Simulation summary

## ordered Mg0.25Hg0.75Te (#121)
r2SCAN+rVV10 results
Cv (T = 50 K): 27.8 J/(mol K)
Cv (T = 100 K): 40.2 J/(mol K)
Cv (T = 200 K): 46.8 J/(mol K)
Cv (T = 298 K): 48.4 J/(mol K)
Cv (T = 600 K): 49.6 J/(mol K)
Cv (T = 1000 K): 49.8 J/(mol K)

## V3WSe8 (Cm)
r2SCAN+rVV10 results
Cv (T = 50 K): 67 J/(mol K)
Cv (T = 100 K): 169 J/(mol K)
Cv (T = 200 K): 252 J/(mol K)
Cv (T = 298 K): 276 J/(mol K)
Cv (T = 600 K): 293 J/(mol K)
Cv (T = 1000 K): 298 J/(mol K)

## Rb2W3O9(TeO3) (#159)
r2SCAN results
Cv (T = 50 K): 94 J/(mol K)
Cv (T = 100 K): 176 J/(mol K)
Cv (T = 200 K): 284 J/(mol K)
Cv (T = 298 K): 344 J/(mol K)
Cv (T = 600 K): 412 J/(mol K)
Cv (T = 1000 K): 434 J/(mol K)

## Li2GaAlSe4 (#82)
r2SCAN results
Cv (T = 50 K): 53.6 J/(mol K)
Cv (T = 100 K): 104.8 J/(mol K)
Cv (T = 200 K): 160.0 J/(mol K)
Cv (T = 298 K): 179.2 J/(mol K)
Cv (T = 600 K): 194.4 J/(mol K)
Cv (T = 1000 K): 197.6 J/(mol K)